Calculated properties

Compound; Space group; System; Theory; Remark; Electron peak velocity v_peak [10⁷ cm/s]; Field strength at which the electron drift velocity rises to 90% of its maximum [kV/cm]; Electron peak-velocity field [kV/cm]; Electron velocity roll-off from the peak field E_p to 2E_p [%]; Drift velocity of electrons in an electric field of 100 kV/cm [10⁷ cm/s]; Ensemble-averaged electron energy at a field strength of 100 kV/cm [eV]
In3 Li1 Mg1 P4; I222; bands: hse06, direction: fastest, kelvin: 300, field: 100, length: 50, alpha: 1.33, height: 0.53; ensemble Monte Carlo (on r2SCAN's valleys corrected by HSE06, with an input set by hand); with an input chosen by hand; 2.13; 19; 27; 28; 1.12; 0.660